First-principles data

ZnAlCrO4 (Imma), at 300 kelvin
functional: r²SCAN+U
phonon frequency below which 50% of the heat is carried: 87 1/cm
phonon frequency below which 90% of the heat is carried: 256 1/cm

GeSi64 (P-43m), at 600 K
functional: r2SCAN meta-GGA
phonon frequency below which 50% of the heat is carried: 125 1/cm
phonon frequency below which 90% of the heat is carried: 270 1/cm

PdSO4 (palladous sulfate) (C2/c), at 600 kelvin
functional: r2SCAN meta-GGA
phonon frequency below which 50% of the heat is carried: 46 1/cm
phonon frequency below which 90% of the heat is carried: 162 1/cm

Li3Gd(BO3)2 (P21/c), at 300 K
functional: r2SCAN meta-GGA
phonon frequency below which 50% of the heat is carried: 50 1/cm
phonon frequency below which 90% of the heat is carried: 118 1/cm

CaCoN (P42/mmc), at 600 kelvin
functional: r2SCAN meta-GGA
phonon frequency below which 50% of the heat is carried: 134 1/cm
phonon frequency below which 90% of the heat is carried: 318 1/cm

CoMn2O6 (C2/m), at 600 kelvin
functional: r²SCAN+U+rVV10
phonon frequency below which 50% of the heat is carried: 151 1/cm
phonon frequency below which 90% of the heat is carried: 312 1/cm

NiAs-type IrSn, at 300 kelvin
functional: r2SCAN meta-GGA
phonon frequency below which 50% of the heat is carried: 57 1/cm
phonon frequency below which 90% of the heat is carried: 109 1/cm

MnV2Se2S2 (C2/m), at 300 kelvin
functional: r2SCAN meta-GGA
phonon frequency below which 50% of the heat is carried: 65 1/cm
phonon frequency below which 90% of the heat is carried: 159 1/cm

MgZrRhAl (F-43m), at 300 kelvin
functional: r2SCAN meta-GGA
phonon frequency below which 50% of the heat is carried: 73 1/cm
phonon frequency below which 90% of the heat is carried: 155 1/cm

alpha-diterbium trisulfide, at 600 kelvin
functional: r2SCAN meta-GGA
phonon frequency below which 50% of the heat is carried: 51 1/cm
phonon frequency below which 90% of the heat is carried: 120 1/cm

BaGeOF4 (Pbcm), at 600 kelvin
functional: r2SCAN meta-GGA
phonon frequency below which 50% of the heat is carried: 55 1/cm
phonon frequency below which 90% of the heat is carried: 437 1/cm

AgZn2GaO4 (I-42m), at 300 kelvin
functional: r2SCAN meta-GGA
phonon frequency below which 50% of the heat is carried: 90 1/cm
phonon frequency below which 90% of the heat is carried: 188 1/cm

LiH2C5O4 (P-1), at 300 kelvin
functional: r2SCAN meta-GGA
phonon frequency below which 50% of the heat is carried: 51 1/cm

Y3CuSnS7 (P63), at 600 kelvin
functional: r2SCAN meta-GGA
phonon frequency below which 50% of the heat is carried: 38 1/cm
phonon frequency below which 90% of the heat is carried: 115 1/cm

Y2GeO4(CO3) (P-1), at 300 kelvin
functional: r2SCAN meta-GGA
phonon frequency below which 50% of the heat is carried: 64 1/cm
phonon frequency below which 90% of the heat is carried: 192 1/cm

CsPt2Se3 (R-3m), at 600 K
functional: r²SCAN+rVV10
phonon frequency below which 50% of the heat is carried: 34 1/cm
phonon frequency below which 90% of the heat is carried: 143 1/cm

MgZnS2 (Pmc21), at 300 kelvin
functional: r2SCAN meta-GGA
phonon frequency below which 50% of the heat is carried: 50 1/cm
phonon frequency below which 90% of the heat is carried: 128 1/cm

GeSb2Se4 (R3m), at 300 K
functional: r²SCAN+rVV10
phonon frequency below which 50% of the heat is carried: 43 1/cm
phonon frequency below which 90% of the heat is carried: 99 1/cm

ZnMn2O4 (I41/amd), at 600 K
functional: r²SCAN+U
phonon frequency below which 50% of the heat is carried: 75 1/cm
phonon frequency below which 90% of the heat is carried: 264 1/cm

Ca3Fe2N4 (Imm2), at 600 kelvin
functional: r2SCAN meta-GGA
phonon frequency below which 50% of the heat is carried: 65 1/cm
phonon frequency below which 90% of the heat is carried: 208 1/cm

Ag2CdSiTe3Se (Cm), at 300 kelvin
functional: r²SCAN+rVV10
phonon frequency below which 50% of the heat is carried: 20 1/cm
phonon frequency below which 90% of the heat is carried: 78 1/cm

BiNiO(AsO4) (P-1), at 600 K
functional: r²SCAN+U
phonon frequency below which 50% of the heat is carried: 43 1/cm
phonon frequency below which 90% of the heat is carried: 159 1/cm

ErMoO4F (P21/c), at 600 kelvin
functional: r2SCAN meta-GGA
phonon frequency below which 50% of the heat is carried: 48 1/cm
phonon frequency below which 90% of the heat is carried: 761 1/cm

α-hydrogen iodate, at 300 kelvin
functional: r²SCAN+rVV10
phonon frequency below which 50% of the heat is carried: 48 1/cm